Simulation summary

Crystal & Functional & Θ$_D$ [K] & observed \\
\hline
CsCl-type TlBr & r2SCAN0 & 124 & Debye temperature = 114 K (from elastic constants) \\